* O3 Si1 Zn1 (space group R3c): DFT-PBEsol formation energy per atom -2.18 eV atom⁻¹ [measured: O3 Si1 Zn1 (phase not stated): formation enthalpy -1260 kJ/mol (298 K)]